crystal & space group & case & method & cubic forces at classical thermal displacements percent of harmonic & four phonon percent of heat carrying phonons scattering & tunnelling percent of conductivity \\
\hline
BaSrMnSe3 & Pnma, no. 62 & at 300 K & r2SCAN+rVV10 & 21 & 10 & 11 \\
MgBe2N2 & P-3m1, no. 164 & at 600 K & r²SCAN & 16 & 10 & 3 \\
Mg2CoTa2O8 & C2/c, no. 15 & at 600 K & r2SCAN+U & 21 & 10 & 29 \\
Mg2Ga2Se4S & P-3m1, no. 164 & at 600 K & r2SCAN+rVV10 & 27 & 15 & 9 \\
SrBi2Te4 & R-3m, no. 166 & at 300 K & r2SCAN+rVV10 & 22 & 8 & 6 \\
SrAu2O4 & I41/a, no. 88 & at 600 K & r²SCAN & 20 & 10 & 5 \\
Sr6ScCr(BO3)6 & R-3, no. 148 & at 600 K & r2SCAN+U & 19 & 11 & 33 \\
Ca3SbP & Pmmn, no. 59 & at 300 K & r2SCAN+rVV10 & 18 & 19 & 11 \\